hybrid DFT (HSE06) predicts that L12 USn$_3$(111) (5.2 Å thick layer) (remark: not the ground state; doubtful) has a near-Fermi-level density of states (DOS, window half-width ≈ 0.2 eV) of 0.416 states/eV per atom and a max. atomic spin moment m$_s$ of 2.641 μB.
DFT (r2SCAN) predicts that orthorhombic SrAu$_2$AgGe(100) [Imm2] (8.8 Å thick layer) has a near-Fermi-level density of states (DOS, window half-width ≈ 0.2 eV) of 0.383 states/eV per atom.
optPBE-vdW gives RbNiF6 [R-3m] (on the lattice of RbPdF6) a near-Fermi-level density of states (DOS, window half-width ≈ 0.2 eV) of 1.070 states/eV per atom, a spin polarization around the Fermi energy of -88.88 % and a max. atomic spin moment m$_s$ of 0.303 μB.
DFT (r2SCAN) predicts that rhombohedral Pt$_4$Cu$_3$ [R3] (-1.5% strain along [1$\bar{1}$00], no Poisson relaxation) has a near-Fermi-level density of states (DOS, window half-width ≈ 0.2 eV) of 0.746 states/eV per atom, a ΔE vs. the undeformed cell of 3.524 meV per atom and an axial stress under uniaxial loading (tensile positive) of -5.284 GPa.
hybrid DFT (HSE06) predicts that tetragonal TiFePd$_2$ [I4/mmm] has a near-Fermi-level density of states (DOS, window half-width ≈ 0.2 eV) of 0.435 states/eV per atom, a spin polarization around the Fermi energy of -20.36 % and a max. atomic spin moment m$_s$ of 3.423 μB.
optPBE-vdW predicts that tetragonal Pb$_2$CdSnTe$_4$ [P4mm] ((110)-plane biaxial strain: -0.8%) has a near-Fermi-level density of states (DOS, window half-width ≈ 0.2 eV) of 0.117 states/eV per atom, a ΔE vs. the undeformed cell of 1.531 meV per atom and a mean biaxial stress (tension positive) of -0.875 GPa.
DFT-PBEsol gives tetragonal ZnLa$_2$C$_2$ [I4/mmm] a near-Fermi-level density of states (DOS, window half-width ≈ 0.2 eV) of 0.312 states/eV per atom.
WC predicts that monoclinic LaYAg$_3$Zn [Cm] ((100)-plane biaxial strain: +2%) has a near-Fermi-level density of states (DOS, window half-width ≈ 0.2 eV) of 0.763 states/eV per atom.
r2SCAN-L predicts that NiAgIn4 [P4/mmm] has a near-Fermi-level density of states (DOS, window half-width ≈ 0.2 eV) of 0.400 states/eV per atom.
DFT (r2SCAN) gives rhombohedral Hf$_2$AlC [R3m] a near-Fermi-level density of states (DOS, window half-width ≈ 0.2 eV) of 0.273 states/eV per atom and a ⟨v$_F$⟩ of 5.741 10⁵ m/s.
DFT (r2SCAN) gives tetragonal UCo$_2$Si$_2$ [P4/nmm] (remark: doubtful: the cell isn't fully relaxed) a near-Fermi-level density of states (DOS, window half-width ≈ 0.2 eV) of 0.946 states/eV per atom, a spin polarization around the Fermi energy of 24.24 % and a max. atomic spin moment m$_s$ of 1.806 μB.
DFT-PBEsol gives trigonal Ru$_2$Al [P$\bar{3}$m1] (remark: not the ground state) a near-Fermi-level density of states (DOS, window half-width ≈ 0.2 eV) of 0.613 states/eV per atom, a spin polarization around the Fermi energy of -3.78 % and a max. atomic spin moment m$_s$ of 1.288 μB.
hybrid DFT (HSE06) predicts that Ag2ZnPbTe4 [I-42m] (at 3 GPa) has a near-Fermi-level density of states (DOS, window half-width ≈ 0.2 eV) of 0.075 states/eV per atom.
DFT (r2SCAN) predicts that rocksalt scandium monoselenide ((110)-plane biaxial strain: +1.5%) has a near-Fermi-level density of states (DOS, window half-width ≈ 0.2 eV) of 0.618 states/eV per atom, a ⟨v$_F$⟩ of 6.459 10⁵ m/s, a ΔE vs. the undeformed cell of 4.566 meV per atom and a mean biaxial stress (tension positive) of 2.268 GPa.
r2SCAN+rVV10 gives trigonal PdAuPtSn$_2$ [P3m1] (keeping the PdAuNiSn$_2$ lattice) a near-Fermi-level density of states (DOS, window half-width ≈ 0.2 eV) of 0.359 states/eV per atom.
vdW-DF2 gives InAl2P2Sb [P3m1] (+1.2% biaxial strain in the (0001) plane) a near-Fermi-level density of states (DOS, window half-width ≈ 0.2 eV) of 0.090 states/eV per atom, a ΔE vs. the undeformed cell of 2.369 meV per atom and a mean biaxial stress (tension positive) of 1.204 GPa.
LDA (VWN) predicts that TiCo [Pm-3m] (+1% biaxial strain in the (110) plane) has a near-Fermi-level density of states (DOS, window half-width ≈ 0.2 eV) of 1.363 states/eV per atom, a ⟨v$_F$⟩ of 3.245 10⁵ m/s and a max. atomic spin moment m$_s$ of 0.000 μB.
optB88-vdW predicts that Nb2CuC [R-3m] has a near-Fermi-level density of states (DOS, window half-width ≈ 0.2 eV) of 0.631 states/eV per atom and a ⟨v$_F$⟩ of 3.655 10⁵ m/s.
DFT (r2SCAN) predicts that orthorhombic NiCu [Pmma] (keeping the PtCu lattice) has a near-Fermi-level density of states (DOS, window half-width ≈ 0.2 eV) of 0.959 states/eV per atom, a ⟨v$_F$⟩ of 2.901 10⁵ m/s, a spin polarization around the Fermi energy of -64.99 % and a max. atomic spin moment m$_s$ of 0.660 μB.
SOGGA predicts that orthorhombic Sc$_2$Mg [Cmcm] has a near-Fermi-level density of states (DOS, window half-width ≈ 0.2 eV) of 1.385 states/eV per atom.
DFT-PBEsol gives a (10$\bar{1}$0) slab of Mg$_3$RhCu$_2$In$_3$ (with a thickness of about 13 Å, orientation given in the ordered crystal's own axes) a near-Fermi-level density of states (DOS, window half-width ≈ 0.2 eV) of 0.384 states/eV per atom.
optB88-vdW gives Ba2Mg4GaSn3 [P-4m2] (+1% uniaxial strain along [001]) a near-Fermi-level density of states (DOS, window half-width ≈ 0.2 eV) of 0.370 states/eV per atom.
DFT-PBEsol predicts that tetragonal Co$_4$GeSi [P4/mmm] has a near-Fermi-level density of states (DOS, window half-width ≈ 0.2 eV) of 1.486 states/eV per atom, a spin polarization around the Fermi energy of -42.20 % and a max. atomic spin moment m$_s$ of 0.290 μB.
hybrid DFT (HSE06) predicts that tetragonal Sc$_2$Sn [I4/mmm] has a near-Fermi-level density of states (DOS, window half-width ≈ 0.2 eV) of 1.159 states/eV per atom and a ⟨v$_F$⟩ of 2.976 10⁵ m/s.